Calculated properties

1. VP4O12 (space group Pbcn): r2SCAN+U average V Bader charge 2.36 e, average P Bader charge 3.87 e, average O Bader charge -1.49 e